Task: estimate the DFT-PBE result for AgAuI4 (P2/c).
Answer: E_form -0.12 eV/atom

Q: What does DFT-r2SCAN give for MnCo4Al8 (I4/mmm)?
A: The E_form is -0.31 eV/atom.

Q: What does DFT-r2SCAN give for half-Heusler ScPdSb?
A: The E_form is -1.13 eV/atom.

Q: What does r2SCAN+rVV10 give for MoO2Cl2 (dichlorodioxomolybdenum(VI)) (Fmm2)?
A: The E_form is -1.66 eV/atom.
As measured, MoO2Cl2 (phase not stated) has a formation enthalpy of -171.4 kcal/mol (298 K).

Task: estimate the DFT-r2SCAN result for CaEu3MgTe5 (R3m).
Answer: E_form -1.74 eV/atom

Q: What does DFT-r2SCAN give for ordered Si0.5Sn0.5 (Imm2)?
A: The E_form is 0.21 eV/atom.

Q: What does DFT-PBE give for HoFe4Ge2 (Pnnm)?
A: The E_form is -0.33 eV/atom.

Q: What does DFT-r2SCAN give for ZrCuSiAs (P4/nmm)?
A: The E_form is -0.68 eV/atom.

Q: What does DFT-PBEsol give for Li5AuN2 (P-3m1)?
A: The E_form is -0.38 eV/atom.

Task: estimate the r2SCAN+rVV10 result for BiCdO2Cl (Cmcm).
Answer: E_form -1.37 eV/atom

Task: estimate the DFT-PBE result for NaCrSe2 (Fd-3m).
Answer: E_form -0.78 eV/atom

Q: What does DFT-PBEsol give for Pb2MgS2Se (P-3m1)?
A: The E_form is -0.79 eV/atom.

Task: estimate the PBE0 result for Cu(OH)F (copper(II) hydroxyfluoride) (P21/c).
Answer: E_form -1.34 eV/atom

Q: What does DFT-r2SCAN give for CaLu2Au3 (P-3m1)?
A: The E_form is -0.88 eV/atom.

Q: What does r2SCAN+U give for Fe3SbAs2O12 (I41md)?
A: The E_form is -1.54 eV/atom.

Task: estimate the DFT-PBEsol result for RbCdScSe3 (Cmcm).
Answer: E_form -1.23 eV/atom